{"formula": "AlLiP2S6", "sg": "#15", "case": "electrons in the conduction band", "xc": "HSE06 with spin–orbit coupling", "S at carrier concentration 1e+18 cm⁻³ and T = 900 K [uV/K]": -717, "S at carrier concentration 1e+19 cm⁻³ and T = 900 K [uV/K]": -518, "S at carrier concentration 1e+20 cm⁻³ and T = 900 K [uV/K]": -320, "S at carrier concentration 1e+21 cm⁻³ and T = 900 K [uV/K]": -123}
{"formula": "cryolite-type sodium hexafluorogallate", "case": "holes", "xc": "HSE06 with spin–orbit coupling", "remark": "The holes are so heavy that they may hop rather than move in bands, which the calculation assumes", "S at carrier concentration 1e+18 cm⁻³ and T = 900 K [uV/K]": 965, "S at carrier concentration 1e+19 cm⁻³ and T = 900 K [uV/K]": 767, "S at carrier concentration 1e+20 cm⁻³ and T = 900 K [uV/K]": 569, "S at carrier concentration 1e+21 cm⁻³ and T = 900 K [uV/K]": 371}
{"formula": "Zn3BeSe4", "sg": "P-43m", "case": "electrons", "xc": "r2SCAN with spin–orbit coupling", "S at carrier concentration 1e+18 cm⁻³ and T = 900 K [uV/K]": -408, "S at carrier concentration 1e+19 cm⁻³ and T = 900 K [uV/K]": -219, "S at carrier concentration 1e+20 cm⁻³ and T = 900 K [uV/K]": -80}
{"formula": "B1 rubidium chloride", "case": "holes", "xc": "r2SCAN with spin–orbit coupling", "S at carrier concentration 1e+18 cm⁻³ and T = 900 K [uV/K]": 907, "S at carrier concentration 1e+19 cm⁻³ and T = 900 K [uV/K]": 709, "S at carrier concentration 1e+20 cm⁻³ and T = 900 K [uV/K]": 511, "S at carrier concentration 1e+21 cm⁻³ and T = 900 K [uV/K]": 314}
{"formula": "monoclinic zirconium dioxide", "sg": "#14", "case": "electrons in the conduction band", "xc": "r2SCAN with spin–orbit coupling", "S at carrier concentration 1e+18 cm⁻³ and T = 900 K [uV/K]": -761, "S at carrier concentration 1e+19 cm⁻³ and T = 900 K [uV/K]": -563, "S at carrier concentration 1e+20 cm⁻³ and T = 900 K [uV/K]": -366, "S at carrier concentration 1e+21 cm⁻³ and T = 900 K [uV/K]": -179}
{"formula": "iridium diphosphide", "sg": "#14", "case": "electrons in the conduction band", "xc": "HSE06 with spin–orbit coupling", "S at carrier concentration 1e+18 cm⁻³ and T = 900 K [uV/K]": -615, "S at carrier concentration 1e+19 cm⁻³ and T = 900 K [uV/K]": -438, "S at carrier concentration 1e+20 cm⁻³ and T = 900 K [uV/K]": -246, "S at carrier concentration 1e+21 cm⁻³ and T = 900 K [uV/K]": -101}
{"formula": "BFKO4P", "sg": "#9", "case": "electrons in the conduction band", "xc": "HSE06 with spin–orbit coupling", "S at carrier concentration 1e+18 cm⁻³ and T = 900 K [uV/K]": -561, "S at carrier concentration 1e+19 cm⁻³ and T = 900 K [uV/K]": -364, "S at carrier concentration 1e+20 cm⁻³ and T = 900 K [uV/K]": -178}
{"formula": "magnesium selenate", "sg": "#62", "case": "holes", "xc": "r2SCAN with spin–orbit coupling", "S at carrier concentration 1e+18 cm⁻³ and T = 900 K [uV/K]": 811, "S at carrier concentration 1e+19 cm⁻³ and T = 900 K [uV/K]": 612, "S at carrier concentration 1e+20 cm⁻³ and T = 900 K [uV/K]": 414, "S at carrier concentration 1e+21 cm⁻³ and T = 900 K [uV/K]": 219}
{"formula": "Ag2BGaO4", "sg": "#82", "case": "electrons in the conduction band", "xc": "HSE06 with spin–orbit coupling", "S at carrier concentration 1e+18 cm⁻³ and T = 900 K [uV/K]": -501, "S at carrier concentration 1e+19 cm⁻³ and T = 900 K [uV/K]": -305, "S at carrier concentration 1e+20 cm⁻³ and T = 900 K [uV/K]": -131}
{"formula": "lithium niobite", "sg": "#160", "case": "holes", "xc": "HSE06 with spin–orbit coupling", "S at carrier concentration 1e+18 cm⁻³ and T = 900 K [uV/K]": 602, "S at carrier concentration 1e+19 cm⁻³ and T = 900 K [uV/K]": 405, "S at carrier concentration 1e+20 cm⁻³ and T = 900 K [uV/K]": 217, "S at carrier concentration 1e+21 cm⁻³ and T = 900 K [uV/K]": 99}
{"formula": "GaO4ScZn", "sg": "#160", "case": "holes", "xc": "r2SCAN with spin–orbit coupling", "S at carrier concentration 1e+18 cm⁻³ and T = 900 K [uV/K]": 791, "S at carrier concentration 1e+19 cm⁻³ and T = 900 K [uV/K]": 593, "S at carrier concentration 1e+20 cm⁻³ and T = 900 K [uV/K]": 395, "S at carrier concentration 1e+21 cm⁻³ and T = 900 K [uV/K]": 201}
{"formula": "GeO5Sc2", "sg": "#15", "case": "electrons in the conduction band", "xc": "HSE06 with spin–orbit coupling", "S at carrier concentration 1e+18 cm⁻³ and T = 900 K [uV/K]": -613, "S at carrier concentration 1e+19 cm⁻³ and T = 900 K [uV/K]": -416, "S at carrier concentration 1e+20 cm⁻³ and T = 900 K [uV/K]": -226}
{"formula": "defect chalcopyrite magnesium gallium selenide", "case": "electrons in the conduction band", "xc": "HSE06 with spin–orbit coupling", "S at carrier concentration 1e+18 cm⁻³ and T = 900 K [uV/K]": -441, "S at carrier concentration 1e+19 cm⁻³ and T = 900 K [uV/K]": -249, "S at carrier concentration 1e+20 cm⁻³ and T = 900 K [uV/K]": -105}
{"formula": "Li4NCl", "sg": "R-3m", "case": "electrons", "xc": "r2SCAN with spin–orbit coupling", "S at carrier concentration 1e+18 cm⁻³ and T = 900 K [uV/K]": -635, "S at carrier concentration 1e+19 cm⁻³ and T = 900 K [uV/K]": -437, "S at carrier concentration 1e+20 cm⁻³ and T = 900 K [uV/K]": -246, "S at carrier concentration 1e+21 cm⁻³ and T = 900 K [uV/K]": -95}
{"formula": "Ge2IrY", "sg": "#71", "case": "holes", "xc": "HSE06 with spin–orbit coupling", "S at carrier concentration 1e+18 cm⁻³ and T = 900 K [uV/K]": -12, "S at carrier concentration 1e+19 cm⁻³ and T = 900 K [uV/K]": -12, "S at carrier concentration 1e+20 cm⁻³ and T = 900 K [uV/K]": -12, "S at carrier concentration 1e+21 cm⁻³ and T = 900 K [uV/K]": -10}
{"formula": "KVO2(SeO4)·3H2O", "sg": "#4", "case": "holes", "xc": "HSE06 with spin–orbit coupling", "remark": "The holes are so heavy that they may hop rather than move in bands, which the calculation assumes", "S at carrier concentration 1e+18 cm⁻³ and T = 900 K [uV/K]": 818, "S at carrier concentration 1e+19 cm⁻³ and T = 900 K [uV/K]": 620, "S at carrier concentration 1e+20 cm⁻³ and T = 900 K [uV/K]": 422, "S at carrier concentration 1e+21 cm⁻³ and T = 900 K [uV/K]": 221}
{"formula": "Ba2NCl", "sg": "R-3m", "case": "electrons", "xc": "HSE06 with spin–orbit coupling", "S at carrier concentration 1e+18 cm⁻³ and T = 900 K [uV/K]": -671, "S at carrier concentration 1e+19 cm⁻³ and T = 900 K [uV/K]": -473, "S at carrier concentration 1e+20 cm⁻³ and T = 900 K [uV/K]": -278, "S at carrier concentration 1e+21 cm⁻³ and T = 900 K [uV/K]": -109}
{"formula": "silver sulphide", "sg": "#63", "case": "electrons in the conduction band", "xc": "r2SCAN with spin–orbit coupling", "S at carrier concentration 1e+18 cm⁻³ and T = 900 K [uV/K]": -559, "S at carrier concentration 1e+19 cm⁻³ and T = 900 K [uV/K]": -364, "S at carrier concentration 1e+20 cm⁻³ and T = 900 K [uV/K]": -194, "S at carrier concentration 1e+21 cm⁻³ and T = 900 K [uV/K]": -105}
{"formula": "I2O15S4", "sg": "#1", "case": "holes", "xc": "HSE06 with spin–orbit coupling", "remark": "The holes are so heavy that they may hop rather than move in bands, which the calculation assumes", "S at carrier concentration 1e+18 cm⁻³ and T = 900 K [uV/K]": 742, "S at carrier concentration 1e+19 cm⁻³ and T = 900 K [uV/K]": 544, "S at carrier concentration 1e+20 cm⁻³ and T = 900 K [uV/K]": 345, "S at carrier concentration 1e+21 cm⁻³ and T = 900 K [uV/K]": 143}
{"formula": "KMgSb", "sg": "#129", "case": "electrons in the conduction band", "xc": "r2SCAN with spin–orbit coupling", "S at carrier concentration 1e+18 cm⁻³ and T = 900 K [uV/K]": -569, "S at carrier concentration 1e+19 cm⁻³ and T = 900 K [uV/K]": -375, "S at carrier concentration 1e+20 cm⁻³ and T = 900 K [uV/K]": -210, "S at carrier concentration 1e+21 cm⁻³ and T = 900 K [uV/K]": -123}
{"formula": "sodium aluminum carbonate hydroxide", "sg": "#74", "case": "holes", "xc": "HSE06 with spin–orbit coupling", "remark": "The holes are so heavy that they may hop rather than move in bands, which the calculation assumes", "S at carrier concentration 1e+18 cm⁻³ and T = 900 K [uV/K]": 832, "S at carrier concentration 1e+19 cm⁻³ and T = 900 K [uV/K]": 634, "S at carrier concentration 1e+20 cm⁻³ and T = 900 K [uV/K]": 436, "S at carrier concentration 1e+21 cm⁻³ and T = 900 K [uV/K]": 235}
{"formula": "ThAgPO", "sg": "P4/nmm", "case": "holes", "xc": "r2SCAN with spin–orbit coupling", "remark": "The undoped crystal's own electrons and holes change the coefficient by 10 μV/K or more up to 10¹⁸ per cm³ at 300 K, up to 10¹⁹ at 600 K and up to 10¹⁹ at 900 K, and the second set's often at heavier doping and lower temperature too. Those values hang on the gap, and on giving electrons and holes the same relaxation time. r2SCAN usually makes a gap too narrow. HSE06 gives these bands a gap of 0.30 eV", "S at carrier concentration 1e+18 cm⁻³ and T = 900 K [uV/K]": 2, "S at carrier concentration 1e+19 cm⁻³ and T = 900 K [uV/K]": 76, "S at carrier concentration 1e+20 cm⁻³ and T = 900 K [uV/K]": 161}
{"formula": "defect chalcopyrite cadmium thiogallate", "case": "holes", "xc": "r2SCAN with spin–orbit coupling", "S at carrier concentration 1e+18 cm⁻³ and T = 900 K [uV/K]": 816, "S at carrier concentration 1e+19 cm⁻³ and T = 900 K [uV/K]": 618, "S at carrier concentration 1e+20 cm⁻³ and T = 900 K [uV/K]": 420, "S at carrier concentration 1e+21 cm⁻³ and T = 900 K [uV/K]": 225}
{"formula": "FLa2NSe", "sg": "#12", "case": "holes", "xc": "HSE06 with spin–orbit coupling", "S at carrier concentration 1e+18 cm⁻³ and T = 900 K [uV/K]": 787, "S at carrier concentration 1e+19 cm⁻³ and T = 900 K [uV/K]": 588, "S at carrier concentration 1e+20 cm⁻³ and T = 900 K [uV/K]": 390, "S at carrier concentration 1e+21 cm⁻³ and T = 900 K [uV/K]": 190}